First-principles data

LuScPd4SnGe (P4/mmm) by r²SCAN → conventional cell volume (8 atoms) 138.0 Å³